First-principles data

At the the bands' velocities (r2SCAN, with PBEsol's spin-orbit correction) level, Al4C4Hf (space group P-3m1) shows a plasma energy in r2SCAN, with any correction for spin-orbit coupling of 1.73 eV. According to the bands' velocities (r2SCAN, with PBEsol's spin-orbit correction), Ac2Al4Cd3Mg (space group P-4m2) (spin-orbit: if heavy) has a plasma energy in r2SCAN, with any correction for spin-orbit coupling of 4.12 eV. According to the bands' velocities (r2SCAN, with PBEsol's spin-orbit correction), C3HfNb2 (space group I4/mmm) (spin-orbit: if heavy) has a plasma energy in r2SCAN, with any correction for spin-orbit coupling of 6.28 eV.